DFT results

In experiments on VO2 (P42/mnm), the formation enthalpy is -713 kJ/mol (tetragonal). Within LAK, rutile VO2 (remark: doubtful: it includes the strain energy of another functional's geometry) is found to have an enthalpy of formation of -2.75 eV per atom. Within GGA-PBEsol, LuVPO (Pmma) (-1% biaxial strain in the (100) plane) is found to have a total magnetic moment per atom of 0.00 μ_B/atom. Within r2SCAN+rVV10, rhombohedral ScCl3(0001) with a monoclinic Pt3Si(110) overlayer is found to have a smallest cross-interface atomic separation of 2.95 Å and an interface dipole potential step ΔV of 0.593 eV. ScMgGa2 intermetallic (Cmcm) was studied in r²SCAN, where its imaginary dielectric function ε_2 (interband only) at 0.5 eV equals 32, its imaginary dielectric function ε_2 (interband only) at 0.75 eV equals 35, its imaginary dielectric function ε_2 (interband only) at 1 eV equals 28, its imaginary dielectric function ε_2 (interband only) at 1.25 eV equals 25, its imaginary dielectric function ε_2 (interband only) at 1.5 eV equals 23 and its imaginary dielectric function ε_2 (interband only) at 2 eV equals 22.